First-principles data

Compound	Symmetry	Case	Functional	Result
Ba2Cu(PO4)2	C2/m, monoclinic	300 K	r2SCAN	lattice thermal conductivity κ_L in the a direction 2.9 W/m·K; b-direction phonon thermal conductivity k_ph 3.2 W/m·K; κ_lat (c axis) 2.5 W/m·K
AgScW2O8	C2/c, monoclinic	600 K	r2SCAN	lattice thermal conductivity 2.1 W/m·K; lattice thermal conductivity without isotope scattering 2.1 W/m·K; κ_lat (grain size 100 nm) 1.9 W/m·K; lattice component of thermal diffusivity 0.68 mm²/s; heat capacity at constant volume (C_v) 3.09 MJ/(m³ K); anharmonic phonon linewidth as a percentage of phonon frequency (weighted by heat capacity) 4.9